We ran r²SCAN with HSE06 band edges on As on P's site in Ag3Sn2Ge3P6 (I-43m) (in the growth that favours it most) and found that its E_form at the VBM (q = 0) is -0.02 eV.

We ran r2SCAN on Y2SnC (R-3m) and found that its cell volume per atom is 22.5 Å³/atom.

When WRuNi2 (P4/mmm) is calculated with HSE06, the lowest ω_opt(Γ) (< 0 if imaginary) is 126.2 cm⁻¹.

We ran r²SCAN+rVV10 on the (100) surface of Sn2Se3S (P-1) (ending in 3 Se over S) and found that its outward shift δz of outer Se atoms with respect to mid-slab is 0.01 angstrom.